compound; symmetry; functional; result
tetragonal MgRh4Zn2Si; P4/mmm, tetragonal; r2SCAN; "EFG Vzz (Mg) -0.07 ×10²¹ V/m²; η of the EFG at Mg 0.00; magnitude of e²qQ/h at the Mg site 0.339 MHz; highest zero-field quadrupole resonance frequency of the Mg nuclei 0.102 MHz; EFG Vzz (Rh) -2.09 ×10²¹ V/m²; η of the EFG at Rh 0.59"
nissonite (Cu2Mg2(PO4)2(OH)2·5H2O); -; r2SCAN+U+rVV10; "EFG Vzz (Cu) -16.2 ×10²¹ V/m²; η of the EFG at Cu 0.23; magnitude of e²qQ/h at the Cu site 86.4 MHz; highest zero-field quadrupole resonance frequency of the Cu nuclei 43.6 MHz; EFG Vzz (Mg) 0.33 ×10²¹ V/m²; η of the EFG at Mg 0.42"
monoclinic Ba3IrIn; P21/c, monoclinic; r2SCAN; "EFG Vzz (In) -11.5 ×10²¹ V/m²; η of the EFG at In 0.66; magnitude of e²qQ/h at the In site 215 MHz; highest zero-field quadrupole resonance frequency of the In nuclei 34.6 MHz"
triclinic C20H24Cd2Cl4N2O4; P-1, triclinic; r2SCAN+rVV10; "EFG Vzz (N) 2.46 ×10²¹ V/m²; η of the EFG at N 0.94; magnitude of e²qQ/h at the N site 1.22 MHz; highest zero-field quadrupole resonance frequency of the N nuclei 1.20 MHz"
monoclinic LiCmO2; P21/c, monoclinic; r2SCAN; "EFG Vzz (Li) 0.126 ×10²¹ V/m²; η of the EFG at Li 0.87; magnitude of e²qQ/h at the Li site 0.122 MHz; highest zero-field quadrupole resonance frequency of the Li nuclei 0.068 MHz"
trigonal LiCeCuP2; P3m1, trigonal; r2SCAN; "EFG Vzz (Li) 0.014 ×10²¹ V/m²; η of the EFG at Li 0.00; magnitude of e²qQ/h at the Li site 0.013 MHz; highest zero-field quadrupole resonance frequency of the Li nuclei 0.007 MHz; EFG Vzz (Cu) -0.076 ×10²¹ V/m²; η of the EFG at Cu 0.00"
CoTi5N6; C2/m; r2SCAN; "EFG Vzz (Co) 2.87 ×10²¹ V/m²; η of the EFG at Co 0.21; magnitude of e²qQ/h at the Co site 29.2 MHz; highest zero-field quadrupole resonance frequency of the Co nuclei 6.22 MHz"
orthorhombic V3O2F5; Immm, orthorhombic; r2SCAN+U; "EFG Vzz (O) -1.18 ×10²¹ V/m²; η of the EFG at O 0.66; magnitude of e²qQ/h at the O site 0.728 MHz; highest zero-field quadrupole resonance frequency of the O nuclei 0.204 MHz"
monoclinic Pd2Pt3Al2; C2/m, monoclinic; r2SCAN; "EFG Vzz (Pd) 5.37 ×10²¹ V/m²; η of the EFG at Pd 0.16; magnitude of e²qQ/h at the Pd site 85.7 MHz; highest zero-field quadrupole resonance frequency of the Pd nuclei 25.6 MHz; EFG Vzz (Al) 1.64 ×10²¹ V/m²; η of the EFG at Al 0.03"
tetragonal La2NiCuC; P4/mmm, tetragonal; r2SCAN; "EFG Vzz (La) -30.8 ×10²¹ V/m²; η of the EFG at La 0.13; magnitude of e²qQ/h at the La site 153 MHz; highest zero-field quadrupole resonance frequency of the La nuclei 32.8 MHz; EFG Vzz (Ni) -6.26 ×10²¹ V/m²; η of the EFG at Ni 0.00"
monoclinic Y2MgZrO6; P21/c, monoclinic; r2SCAN; "EFG Vzz (Zr) -3.52 ×10²¹ V/m²; η of the EFG at Zr 0.87; magnitude of e²qQ/h at the Zr site 15.0 MHz; highest zero-field quadrupole resonance frequency of the Zr nuclei 4.05 MHz"
KTlRhF6; P312; r2SCAN; "EFG Vzz (K) 0.55 ×10²¹ V/m²; η of the EFG at K 0.00; magnitude of e²qQ/h at the K site 0.805 MHz; highest zero-field quadrupole resonance frequency of the K nuclei 0.402 MHz; EFG Vzz (Tl) 14.5 ×10²¹ V/m²; η of the EFG at Tl 0.00"
tetragonal Mg2AgGe; P4/mmm, tetragonal; r2SCAN; "EFG Vzz (Mg) -0.24 ×10²¹ V/m²; η of the EFG at Mg 0.00; magnitude of e²qQ/h at the Mg site 1.14 MHz; highest zero-field quadrupole resonance frequency of the Mg nuclei 0.341 MHz; EFG Vzz (Ag) 2.64 ×10²¹ V/m²; η of the EFG at Ag 0.00"
orthorhombic BaAg2AlS4; I222, orthorhombic; r2SCAN; "EFG Vzz (Al) -0.24 ×10²¹ V/m²; η of the EFG at Al 0.87; magnitude of e²qQ/h at the Al site 0.866 MHz; highest zero-field quadrupole resonance frequency of the Al nuclei 0.234 MHz; EFG Vzz (S) -9.01 ×10²¹ V/m²; η of the EFG at S 0.92"
monoclinic Sc6TeSe5; C2/m, monoclinic; r2SCAN; "EFG Vzz (Te) 1.00 ×10²¹ V/m²; η of the EFG at Te 0.47"
rhombohedral KTlB2Br8; R-3, rhombohedral; r2SCAN+rVV10; "EFG Vzz (B) -0.20 ×10²¹ V/m²; η of the EFG at B 0.00; magnitude of e²qQ/h at the B site 0.196 MHz; highest zero-field quadrupole resonance frequency of the B nuclei 0.098 MHz"